DFT results

Q: What does BEEF-vdW, on RPBE's structures give for the (210) face of Pd2B (Pa-3) (slab: large)?
A: The BEEF-vdW hydrogen adsorption energy E_ads is -0.11 eV, the BEEF-vdW sulfur adsorption energy E_ads is -1.24 eV and the E_ads(H) − E_ads(S) (BEEF-vdW) is 1.13 eV.